At the r2SCAN+U level, 12R-Rb2LiFeF6 (space group R-3m, rhombohedral) shows a computed band gap of 3.5 eV.

At the r2SCAN with HSE06 band edges level, a Sn-for-In substitution (Sn(In)) in Mg2InSbN4 (space group Pmn21, orthorhombic) (in equilibrium with the phases into which the crystal would decompose) shows a formation energy (E_F = E_g/2) of -0.46 eV.

According to r2SCAN+U+rVV10, InTiSn2Cl8 (space group P-1, triclinic) has an abs(m_spin) on Ti (SOC) of 0.83 Bohr magnetons and a net spin magnetic moment including spin–orbit interaction of 1.00 μB per formula unit.

At the PBEsol level, Cd3ZnS2Te2 (space group Pmm2, orthorhombic) shows a lowest optical phonon frequency at Γ (imaginary shown as negative) of 29.81 cm⁻¹.

At the r2SCAN level, a (10-11)-oriented surface of Cu3MgFe2O8 (space group R-3m, rhombohedral) (terminated by Cu over Fe) shows an E_vac − E_F of 5.1 eV.

According to r2SCAN, Ir3Si (space group I4/mcm) has an iridium phonon band centre of 146 cm⁻¹ and a silicon phonon band centre of 307 cm⁻¹.

At the PBEsol level, Cd3ZnTe4 (space group P-43m) (remark: doubtful) shows a static dielectric constant of 12.

At the r2SCAN level, SmPt2B2C (space group I4/mmm, tetragonal) shows a formation energy per atom of -0.7 eV atom⁻¹.

According to r2SCAN, NaTh2Si6N11 (space group P4bm, tetragonal) has a formation energy per atom of -1.4 eV atom⁻¹.

At the r2SCAN+rVV10 level, Tl3Pb2SbS6 (space group C2/m) shows a minimum Sb–S interatomic distance of 2.53 Å, a minimum Pb–S interatomic distance of 2.92 Å and a minimum Tl–S interatomic distance of 3.04 Å.

At the r2SCAN level, AlTi2C (space group Cmmm, orthorhombic) shows a R(589 nm) of 53.48 %, an optical constant n at 589 nm of 2.985, an optical constant k at λ = 589 nm of 3.128, an optical constant n at 193 nm of 1.799 and an optical constant k at λ = 193 nm of 2.247.

According to revPBE+D3, stannite Cu2CdSnSe4 has a computed band gap of 0.0 eV. As measured, it has a band gap of 0.89 eV (tetragonal).